DFT results

Bi(SO4)(OH) (P21/c) by r²SCAN => calculated least direct gap 4.53 eV, calculated band gap with spin-orbit coupling 3.63 eV
SiO₂(101̄0) [P3₂21] deposited on Bi₂MoO₆(120) [Pca2₁] by r²SCAN+rVV10 => shortest distance across 1.63 Å
NaCaPuF₆ (#143) by r²SCAN+U => sizes of spin moments (with spin-orbit coupling, Pu) 4.30 μB
InGaAs2 (P-42c) by HSE => calculated least direct gap 0.69 eV, calculated band gap with spin-orbit coupling 0.59 eV; vs observed: Ga0.5In0.5As (alloy): band gap 0.8 eV (polycrystal, 100 K, direct, n = 5e16 to 2.5e18 cm-3, photoconductivity); Ga0.5In0.5As (alloy, F-43m): band gap 0.72 eV (polycrystal, 300 K, direct, n = 5e16 to 2.5e18 cm-3, photoconductivity)